Computed values

When Cr₂IrAu₅ [I4/mmm] is calculated with PET-OMat-S (machine-learned potential), the minimum optical phonon frequency ω_min at the Γ point (imaginary modes negative) is 47.13 cm^-1. We ran r2SCAN on WAlO4 [Immm] (at 15 GPa) (remark: doubtful: the cells may differ in a second way, such as a distortion that only some of them made, so their differences needn't come from the stated change) and found that its lattice constant a is 6.278 Å, its b is 6.235 Å, its lattice parameter c is 11.74 Å, its mass density is 7.941 g/cc, its mean nearest-neighbor separation is 1.882 Å and its minimum distance from W to its nearest neighbors is 1.887 Å. As measured, WAlO4 (C2/m) at ambient pressure has a density of 7.69 g/cm³ (single crystal). We ran PET-OMat-S (machine-learned potential) on VRuNiAu [Pmmm] and found that its volume is 14 Å^3/atom. When Mg2Sn5S5Se2 [R3m] (-2.4% biaxial strain in the (10-10) plane) is calculated with MACE-MPA-0 (machine-learned potential), the strain energy is 6.716 meV/atom and the average in-plane stress (σxx + σyy)/2 (tensile > 0) is -1.821 GPa. When Li on Cd's site in Cd4TeSe3 [R3m] (site 3a at 0 0 0.75) is calculated with r2SCAN+rVV10 with HSE06 band edges, the acceptor ionization energy (0/−) is 0.09 eV and the (0/−) thermodynamic transition level below the conduction band edge is 0.83 eV. When the H interstitial (Hᵢ) in ordered GeSe₀.₇₅S₀.₂₅ [P1̄] (at the allowed chemical potentials that minimize its formation energy) is calculated with r2SCAN+rVV10 with HSE06 band edges, the formation energy at the VBM for charge state -1 is 2.36 eV. We ran r2SCAN on PaRuP [P6̄m2] and found that its average Bader charge of Pa is 1.73 e, its average Bader charge of Ru is -0.73 e and its average Bader charge of P is -0.99 e. We ran HSE06+SOC on the Al₀.₉₃₇₅Ga₀.₀₆₂₅N/Al₀.₈₁₂₅Ga₀.₁₈₇₅N heterojunction on AlN(101̄0) and found that its Ec(Al₀.₈₁₂₅Ga₀.₁₈₇₅N) - Ec(Al₀.₉₃₇₅Ga₀.₀₆₂₅N) is -0.217 eV, its theoretical energy gap of Al₀.₉₃₇₅Ga₀.₀₆₂₅N is 5.46 eV and its theoretical energy gap of Al₀.₈₁₂₅Ga₀.₁₈₇₅N is 5.14 eV. When ordered ZnSn₀.₅Si₀.₅As₂ [I4̄2m] (ε_biax = +0.8% in the (001) plane) is calculated with HSE06, the minimum optical phonon frequency ω_min at the Γ point (imaginary modes negative) is 72.31 cm^-1. We ran PET-MAD-S 1.6 (machine-learned potential) on BaAg2AlSe4 [I-42m] and found that its ΔHf is -1.0 eV/atom. When 1T-Ta2CS2 [P-3m1] is calculated with r2SCAN+rVV10, the orientation-averaged linear expansion coefficient α(300 K) is 7.3 ppm/K, the average linear thermal expansion coefficient between 300 and 1000 K is 8.1 ppm/K, the mean linear CTE at room temperature (full QHA) is 7.6 ppm/K, the mode-averaged Grüneisen parameter ⟨γ⟩ at room temperature is 0.55, the rate of pressure rise with temperature at constant volume at room temperature is 1.2 MPa/K and the zero-point volume expansion is 0.46 % of volume. We ran r2SCAN on Ba₃Sn₂ [P4₃2₁2] and found that its Vzz at the Sn nucleus is 15.2 ×10²¹ V/m² and its electric field gradient asymmetry η at the tin nucleus is 0.24.